chalcopyrite AgTlSe2 (I-42d) (-2.25% biaxial strain in the (100) plane) was studied in PET-OMAD-S (machine-learned potential), where its frequency of the lowest Γ-point optical mode (negative values denote imaginary frequencies) equals 25.16 cm^-1.
Within r2SCAN meta-GGA, CeRuAsO (P4/nmm, No. 129) is found to have a bulk elastic modulus of 95 GPa.
Within r2SCAN+U, AcMo(PO₄)₂ (P3̄, No. 147) is found to have an electron band mass of 8.00 m_e.
A Ba self-interstitial (Baᵢ) in Ba₂Zr₇O₁₆ (R3̄, No. 148) was studied in r2SCAN with HSE06 band edges (remark: further charges may be stable), where its (2+/1+) charge transition level above the VBM equals 4.12 eV and its (2+/1+) charge transition level below the CBM equals 1.30 eV.
K₂NHS₂O₆ (dipotassium imidodisulfate) (C2/c, No. 15) was studied in r2SCAN meta-GGA, where its minimum nitrogen–hydrogen bond distance d_min equals 1.01 Å, its minimum sulfur–oxygen bond distance d_min equals 1.45 Å and its minimum potassium–oxygen bond distance d_min equals 2.69 Å.
Within BEEF-vdW, Ta3NbAs4 (C2) is found to have a heat of formation of -0.51 eV atom⁻¹.
Cu₂HgSiTe₂Se₂ (C2, No. 5) was studied in r2SCAN+rVV10, where its elastic constant C46 equals 0.0 GPa.
Within r2SCAN+rVV10, F-43m GaAs(110) on P21/c Ba3As14(010) is found to have a work of separation per unit area of 0.443 J/m², a d_min (film–substrate) of 2.41 Å and an interfacial dipole shift of -0.0869 eV.
NaSi (sodium silicide) (C2/c, No. 15) was studied in HSE06 with spin–orbit coupling, where its Seebeck coefficient α (undoped, direction of maximum σ, T = 900 K) equals 257 uV/K, its intrinsic Seebeck coefficient along the second most conductive axis at 900 K equals -982 uV/K and its thermoelectric power of the undoped crystal along its least conducting principal axis at 900 K equals -752 uV/K.
Within r2SCAN+rVV10, CsK₂I₃ (Immm, No. 71) is found to have an E_hull of 30 meV per atom, an atomisation energy per atom of 2.86 eV atom⁻¹, a crystallographic density D_x of 3.44 g/cm³ and a DFT+SOC formation energy of -1.686 eV atom⁻¹.
KBaP (F4̄3m, No. 216) ((110) plane strained biaxially by +1.2%) was studied in DFT-LDA, where its electron band mass equals 0.24 m_e.
Within r2SCAN+rVV10 with HSE06 band edges, monolayer MoSi2N4 on ZrSiTe (remark: this method failed a lab check: a barrier's change between two contacts, against spectra) is found to have an n-type Schottky barrier height of 1.234 eV and a p-type Schottky barrier height of 1.143 eV.